Calculated properties

Crystal & Symmetry & Method & Hole polaron binding energy (Fröhlich model) [meV] & Electron Fröhlich polaron binding energy [meV] \\
\hline
cubic boron arsenide & F$\bar{4}$3m & r²SCAN & 0.4 & 0.4 \\
Lu$_{4}$Zr$_{3}$O$_{12}$ & P1 & r²SCAN & 567 & 417 \\
chalcopyrite GaSb$_{0.5}$As$_{0.5}$ & - & r²SCAN & 3 & 1 \\
YInO3 & P63cm & r²SCAN & 272 & 101 \\
MgInAlF$_{6}$ & P312 & r²SCAN & 298 & 231 \\
Mg3N2 & Ia-3 & r²SCAN & 351 & 50 \\